DFT results

According to r²SCAN+rVV10, rhombohedral CaPo<sub>2</sub>Sr (No. 166) has a conduction-band density-of-states effective mass of 0.93 m_e, a 300 K effective density of conduction-band states N<sub>C</sub> of 2.2e+19 per cm³, an energy of the next conduction band above the lowest one of 1.69 eV, a hole eff. mass of 0.57 m_e, a hole density-of-states effective mass of 0.83 m_e and an effective density of states for holes at T = 300 K of 1.9e+19 per cm³. According to r²SCAN+rVV10, CH7N5O3 (P-1) has a conduction-band density-of-states effective mass of 5.3 m_e, a 300 K effective density of conduction-band states N<sub>C</sub> of 3e+20 per cm³, an energy of the next conduction band above the lowest one of 0.09 eV, a hole eff. mass of 19 m_e, a hole density-of-states effective mass of 16 m_e and an effective density of states for holes at T = 300 K of 1.6e+21 per cm³. At the r²SCAN+rVV10 level, monoclinic MnS<sub>3</sub>SbTl (No. 11) shows a conduction-band density-of-states effective mass of 1.5 m_e, a 300 K effective density of conduction-band states N<sub>C</sub> of 4.7e+19 per cm³, an E(next same-spin CB) − E(lowest CB) of 0.12 eV, a hole eff. mass of 1.3 m_e, a hole density-of-states effective mass of 2.4 m_e and an effective density of states for holes at T = 300 K of 9.3e+19 per cm³. At the r²SCAN+U level, orthorhombic bismuth cobaltite (BiCoO<sub>3</sub>) (No. 62) shows a conduction-band density-of-states effective mass of 9.6 m_e, a 300 K effective density of conduction-band states N<sub>C</sub> of 7.5e+20 per cm³, an E(next same-spin CB) − E(lowest CB) of 0.00 eV, a hole eff. mass of 1.5 m_e, a hole density-of-states effective mass of 2.7 m_e and an effective density of states for holes at T = 300 K of 1.1e+20 per cm³.